Simulation summary

* Cd2SrCs3Br9 [P-3m1, #164]: r2SCAN+rVV10 mean Bader basin volume (Cs) 41.1 Å³, mean Bader basin volume (Sr) 18.3 Å³, mean Bader basin volume (Cd) 16.5 Å³, mean Bader basin volume (Br) 39.8 Å³
* Ba6PtO5 [C2/m]: r2SCAN shifted to the HSE06 gap refractive index at long wavelengths 2.25, electronic permittivity 5.06, refractive index at 589 nm 2.41, birefringence at long wavelengths 0.010, birefringence at 589 nm 0.026, Abbe number 9.1
* NiCoAs [Pnma, #62]: r2SCAN quadrupole coupling size (Ni) 9.81 MHz, highest NQR line (Ni) 5.26 MHz, field gradient Vzz (As) -7.87 ×10²¹ V/m², field gradient's asymmetry (As) 0.59, quadrupole coupling size (As) 59.2 MHz, highest NQR line (As) 31.3 MHz
* KZn2Cl5 [P21/m]: r2SCAN+rVV10 mean Bader charge (K) 0.88 e, mean Bader charge (Zn) 1.18 e, mean Bader charge (Cl) -0.65 e
* Co2As [Amm2]: r2SCAN log moment slope with log volume 1.78, hydrostatic bulk modulus 169 GPa
* YCa8 [I4/mmm, #139]: r2SCAN+rVV10 bulk modulus 20 GPa
* NaNO [P2_1/c, #14], C substituting for O (C_O), atomic position 4e: 0.27, 0.55, 0.18: r2SCAN with HSE06 band edges zero phonon line (electron capture at charge +1) 3.56 eV, relaxation energy (electron capture at charge +1) 1.24 eV, mean phonon energy (electron capture at charge +1) 105 meV, lower bound on the Huang Rhys factor (electron capture at charge +1) 11.8, classical barrier to nonradiative capture (electron capture at charge +1) 1.08 eV, emission peak if radiative (electron capture at charge +1) 2.31 eV
* Mn5WTi4 [P4/mmm, #123]: r2SCAN elastic constant (C11) 327 GPa, elastic constant (C12) 84.4 GPa, elastic constant (C13) 71.9 GPa, elastic constant (C33) 282 GPa, elastic constant (C44) 67.7 GPa, elastic constant (C66) 74.7 GPa
* RuPrBa2O6 [P4/mmm, #123], under uniaxial strain of +4.5% in the [100] direction, other dimensions fixed: MACE-MPA-0 (machine-learned potential) energy relative to the unstrained cell 19.62 meV/atom, uniaxial stress, positive in tension 8.295 GPa
* AlMnCu2 Heusler alloy(100) surface [Fm-3m, #225], MnAl-terminated, with 2 Cu beneath: r2SCAN work function 4.2 eV
* VY2O5 [P2_12_12_1, #19]: r2SCAN+U bulk modulus 157 GPa
* Eu2TlSe3 [Immm, #71]: r2SCAN+rVV10 resistivity times mean free path along worst axis 149 ×10⁻¹⁶ Ω m², spin polarisation of current -13 %
* SnIr2RhMg2Y3 [Amm2, #38]: r2SCAN interband ε2 (0.5 eV) 78, interband ε2 (0.75 eV) 44, interband ε2 (1 eV) 35, interband ε2 (1.25 eV) 25, interband ε2 (1.5 eV) 26, interband ε2 (2 eV) 17
* Mn3Si [I-4, #82]: r2SCAN+DMFT at 600 K with a fixed double counting, paramagnetic, from the conductivity under 0.5 eV plasma energy of the conductivity under 0.5 eV by DMFT 3.60 eV
* CaF2 [Fm-3m, #225], O substituting for F (O_F): HSE06 (remark: the host may rearrange around O_F(+2)) net spin moment (charge +2) 1 μB
* K3As7 [Cmc2_1, #36]: r2SCAN shear modulus 4 GPa, Young's modulus 11 GPa
* MgHgO2 [R-3m]: r2SCAN (remark: without LO-TO splitting) highest zone-center phonon frequency 682 cm⁻¹
* antifluorite PtK2Cl6, Cl vacancy defect (Vac_Cl), at the chemical potentials of the host's decomposition phases: r2SCAN+rVV10 with HSE06 band edges formation energy with Fermi level in mid gap 0.82 eV
* Y2Co(SO4)2(TeO3)2 [P-1]: HSE06 calculated band gap 4.6 eV
* Sn2Cu2Eu [C2/m, #12]: r2SCAN field gradient Vzz (Eu) 5.73 ×10²¹ V/m², field gradient's asymmetry (Eu) 0.87, quadrupole coupling size (Eu) 125 MHz, highest NQR line (Eu) 33.8 MHz, field gradient Vzz (Cu) 1.93 ×10²¹ V/m², field gradient's asymmetry (Cu) 0.76
* USr2Rb3Se6 [C2/m, #12]: r2SCAN+rVV10 shifted to the HSE06 gap refractive index at 589 nm (perpendicular to the ab plane) 2.28, refractive index at 589 nm (along b) 2.38, refractive index at 589 nm (along a) 2.38
* TaCo2Sr3O9 [C2, #5]: r2SCAN+U electrons per atom (filled shells, Co 3d) 6.8, band centre from the valence band top (filled shells, Co 3d) -4.86 eV, electrons per atom (filled shells, Ta 5d) 2.4, band centre from the valence band top (filled shells, Ta 5d) -4.12 eV, electrons per atom (filled shells, O 2p) 5.1, band centre from the valence band top (filled shells, O 2p) -2.56 eV
* PdRu4Y5 [P4/mmm, #123]: r2SCAN states at the Fermi level per eV per atom of its element (Y 4d) 0.38, states at the Fermi level per eV per atom of its element (Ru 4d) 0.46, states at the Fermi level per eV per atom of its element (Pd 4d) 0.087
* Cu2TbAg6K5F32(101) surface [P2, #3]: r2SCAN (remark: may be polar) surface energy 0.3 J/m²